Simulation summary

## HgTl3K3Br8 [R-3m, rhombohedral]
r2SCAN+rVV10 results
energy above the ground-state hull: 49 meV atom⁻¹
E_coh per atom: 2.74 eV per atom
volumetric mass density: 4.70 g cm⁻³
formation enthalpy with spin-orbit coupling: -1.210 eV per atom

## AgF [P63/mcm]
DFT-r2SCAN results
energy above the ground-state hull: 61 meV atom⁻¹
E_coh per atom: 2.97 eV per atom
volumetric mass density: 6.63 g cm⁻³
experimental value: AgF (Fm-3m): density 7.076 g/cm³ (293 K); AgF (NaCl type, Fm-3m): cohesive energy 135.5 kcal/mol